DFT results

Crystal	Space group	Functional	Result
ScTe₅	Cmcm, #63	r²SCAN+rVV10	layer exfoliation energy 17.4 meV Å⁻²; E_exf per atom 76 meV/atom; monolayer density of states at the Fermi level 0.23 per eV per atom; work function of the layer 5.29 eV; monolayer thickness between outermost atomic centers 5.80 Å
CrNbSe₄S	P2₁/m, #11	r²SCAN+rVV10	layer exfoliation energy 26.0 meV Å⁻²; E_exf per atom 66 meV/atom; monolayer density of states at the Fermi level 0.22 per eV per atom; valence–conduction band overlap in the monolayer 0.41 eV; work function of the layer 5.00 eV
Sr2IrZn	R3m	r²SCAN+rVV10	layer exfoliation energy 36.2 meV Å⁻²; E_exf per atom 146 meV/atom; monolayer density of states at the Fermi level 0.72 per eV per atom; work function of the layer 3.02 eV; monolayer thickness between outermost atomic centers 3.85 Å
TlCaF₅·H₂O	Cm, #8	r²SCAN+rVV10	layer exfoliation energy 84.8 meV Å⁻²
SnS	Pnma	r²SCAN+rVV10	layer exfoliation energy 28.7 meV Å⁻²; E_exf per atom 167 meV/atom; single-layer ionisation potential 5.29 eV
Al₄(P₂S₆)₃	C2, #5	r²SCAN+rVV10	layer exfoliation energy 16.3 meV Å⁻²; E_exf per atom 52 meV/atom; single-layer ionisation potential 6.49 eV; electron affinity (EA) of a single layer 3.82 eV; monolayer thickness between outermost atomic centers 3.26 Å
Nb₃Te₄Se₂	C2/m, #12	r²SCAN+rVV10	layer exfoliation energy 27.1 meV Å⁻²
Hf2AsTe2	R-3m	r²SCAN+rVV10	layer exfoliation energy 22.4 meV Å⁻²; E_exf per atom 58 meV/atom; monolayer density of states at the Fermi level 0.28 per eV per atom; work function of the layer 4.87 eV; monolayer thickness between outermost atomic centers 6.61 Å
InAsSe	Pnma, #62	r²SCAN+rVV10	layer exfoliation energy 21.8 meV Å⁻²; exfoliation energy without dispersion correction 7.37 meV Å⁻²